DFT results

With DFT-r2SCAN, we obtain for Ga₆InAlN₈ [P1, No. 1] a unit-cell volume of 188.5 Å³ and a number of atoms in the cell of 16.